{"compound": "HfNi4Al3", "space_group": "P4/mmm, tetragonal", "method": "PET-OMat-S (machine-learned potential)", "remark": "without LO-TO splitting", "maximum zone-center phonon frequency (no LO-TO splitting) [1/cm]": 330}
{"compound": "B2 RuGa", "method": "r²SCAN", "remark": "without LO-TO splitting", "maximum zone-center phonon frequency (no LO-TO splitting) [1/cm]": 220}
{"compound": "BTe", "space_group": "R-3m, rhombohedral", "method": "rVV10", "remark": "without LO-TO splitting", "maximum zone-center phonon frequency (no LO-TO splitting) [1/cm]": 974}
{"compound": "Ca2CdS3", "space_group": "Immm, orthorhombic", "method": "GGA-PBEsol", "remark": "without LO-TO splitting", "maximum zone-center phonon frequency (no LO-TO splitting) [1/cm]": 420}
{"compound": "Co7Ag", "space_group": "Fm-3m, cubic", "system": "fixed Co7Cu cell", "method": "HSE", "remark": "without LO-TO splitting", "maximum zone-center phonon frequency (no LO-TO splitting) [1/cm]": 324}
{"compound": "ordered Ga0.25Sc0.5Al0.25N", "space_group": "Pmmm, orthorhombic", "method": "GGA-PBEsol", "remark": "without LO-TO splitting", "maximum zone-center phonon frequency (no LO-TO splitting) [1/cm]": 697}
{"compound": "Ag4Al", "space_group": "C2/m", "method": "PET-MAD-S 1.6 (machine-learned potential)", "remark": "without LO-TO splitting", "maximum zone-center phonon frequency (no LO-TO splitting) [1/cm]": 187}
{"compound": "Hf2V3Mn", "space_group": "R-3m, rhombohedral", "method": "r²SCAN", "remark": "without LO-TO splitting", "maximum zone-center phonon frequency (no LO-TO splitting) [1/cm]": 318}
{"compound": "ordered TiS1.5Te0.5", "space_group": "P3m1, trigonal", "method": "rVV10", "remark": "without LO-TO splitting", "maximum zone-center phonon frequency (no LO-TO splitting) [1/cm]": 356}
{"compound": "VCr5", "space_group": "Cmmm", "method": "MACE-MPA-0 (machine-learned potential)", "remark": "without LO-TO splitting", "maximum zone-center phonon frequency (no LO-TO splitting) [1/cm]": 331}
{"compound": "Cu2ZnSnSe3Te", "space_group": "Cm, monoclinic", "method": "GGA-PBEsol", "remark": "without LO-TO splitting", "maximum zone-center phonon frequency (no LO-TO splitting) [1/cm]": 216}
{"compound": "ordered Cd0.2Hg0.6Zn0.2Se", "space_group": "Imm2, orthorhombic", "system": "at a pressure of 2 GPa", "method": "PET-MAD-S 1.6 (machine-learned potential)", "remark": "without LO-TO splitting", "maximum zone-center phonon frequency (no LO-TO splitting) [1/cm]": 209}
{"compound": "Mg5SnS5Se", "space_group": "Pm, monoclinic", "method": "PET-OMat-S (machine-learned potential)", "remark": "without LO-TO splitting", "maximum zone-center phonon frequency (no LO-TO splitting) [1/cm]": 346}
{"compound": "Cs2SrRuO6", "space_group": "Fm-3m, cubic", "method": "GGA-PBEsol", "remark": "without LO-TO splitting", "maximum zone-center phonon frequency (no LO-TO splitting) [1/cm]": 756}
{"compound": "MgPt2Al", "space_group": "P4/mmm, tetragonal", "system": "fixed MgAu2Al cell", "method": "r²SCAN", "remark": "without LO-TO splitting", "maximum zone-center phonon frequency (no LO-TO splitting) [1/cm]": 255}
{"compound": "PaTiI6", "space_group": "P-31m, trigonal", "method": "r2SCAN+U+rVV10", "remark": "without LO-TO splitting", "maximum zone-center phonon frequency (no LO-TO splitting) [1/cm]": 201}